First-principles data

| Crystal | Symmetry | System | Theory | Remark | Result |
|---|---|---|---|---|---|
| orthorhombic copper tin telluride Cu2SnTe3 | Imm2 | - | r2SCAN with spin–orbit coupling | The undoped crystal's own electrons and holes change the coefficient by 10 μV/K or more up to 10²⁰ per cm³ at 300 K, up to 10²⁰ at 600 K and up to 10²¹ at 900 K, and the second set's often at heavier doping and lower temperature too. Those values, of which some even have their sign reversed, hang on the overlap, and on giving electrons and holes the same relaxation time. r2SCAN can close a real gap. HSE06 gives these bands no gap | S (undoped, 300 K) 0 uV/K; S (undoped, 600 K) -7 uV/K; S (undoped, 900 K) -15 uV/K |
| rhombohedral TlCu3In6SiTe13 (3-1-21) | R3 | - | r2SCAN+rVV10 | perhaps lowered by a distortion | surface formation energy 0.49 J m⁻² |
| triclinic magnesium niobium vanadium oxide MgNb4VO12 | P1 | - | r2SCAN+U | - | bulk modulus B 109 GPa |
| hexagonal intermetallic Ni3Sn | P63/mmc | - | r²SCAN | - | superconducting Tc (mu* = 0.10) 0.00 K; superconducting Tc (mu* = 0.16) 0.00 K |
| orthorhombic Y4SbS2 | Cmcm | - | r²SCAN | - | bulk modulus B 81 GPa |
| triclinic AlNi3Te4Br4 | P1 | - | r2SCAN+D3(BJ) | doubtful: a missing or small moment may come from starting with too little spin, or none | calculated bandgap energy 0.00 eV |
| BaSrTe2 | R-3m | +3% uniaxial strain along [11-20] | r²SCAN | - | lowest optical phonon frequency at Γ (imaginary shown as negative) 75.47 1/cm; average high-frequency dielectric constant 5.314; n_avg (long-wavelength limit, mean over directions) 2.305 |
| triclinic C4H6N4O3Se2 | P-1 | -2.4% biaxial strain in the (100) plane | HISS | - | calculated direct gap E_g,dir 4.660 eV; harmonic mean of the directional hole effective masses 4.515 m₀ |
| cubic Ta3SiN4 | Pm-3m | - | r²SCAN | has imaginary modes | most imaginary phonon frequency -618 1/cm; maximum phonon frequency 606 1/cm |
| trigonal Zr3SSe3Te2 | P3m1 | +2.4% biaxial strain in the (0001) plane | rev-vdW-DF2 | - | DOS within ~0.2 eV of E_F 0.211 states/eV per atom; energy relative to the unstrained structure 10.12 meV per atom; average in-plane stress (tensile positive) 2.507 GPa |
| Se0.62S0.3Ga0.08 glass | - | - | r2SCAN+rVV10 | a learned potential made the glass | constant-volume specific heat (harmonic approximation, 100 K) 0.253 kJ/(kg K); constant-volume specific heat (harmonic approximation, 150 K) 0.306 kJ/(kg K); constant-volume specific heat (harmonic approximation, 200 K) 0.335 kJ/(kg K); constant-volume specific heat (harmonic approximation, 250 K) 0.351 kJ/(kg K); constant-volume specific heat (harmonic approximation, 300 K) 0.362 kJ/(kg K); constant-volume specific heat (harmonic approximation, 400 K) 0.373 kJ/(kg K) |
| C5H7N3O2 | P-1 | - | r2SCAN+rVV10 | - | stiffness coefficient c44 10.2 GPa; stiffness coefficient c55 15.4 GPa; stiffness coefficient c66 4.2 GPa; stiffness coefficient c14 3.3 GPa; stiffness coefficient c15 2.5 GPa; stiffness coefficient c16 1.0 GPa |
| orthorhombic ZnGeN2 | Pna21 | at 600 K | r²SCAN | - | median MFP of heat-carrying phonons 190 nm; thermal-conductivity-weighted median phonon group velocity 3.8 km s⁻¹; thermal-conductivity-weighted median phonon lifetime 43 ps |
| orthorhombic strontium silver oxide Sr3Ag2O5 | Immm | - | HSE06 | - | calculated bandgap energy 0.00 eV |
| amorphous Hf90Zr10 oxide | - | - | r2SCAN with HSE06's shift | a learned potential made the glass | calculated Tauc band gap 5.282 eV; n at 633 nm 2.115 |
| tetragonal barium indium oxide Ba11In6O3 | I4/mcm | neutral vacant indium site, site 8h at 0.07 0.57 0, In-rich | r²SCAN | - | energy of formation with atoms fixed at their unrelaxed positions 1.81 eV |